First-principles data

According to PET-OMat-S (machine-learned potential), Mg4RhAu (Cmmm) has a unit cell volume (Z = 2) of 217.6 Å³ and a volume per atom of 18.14 Å³.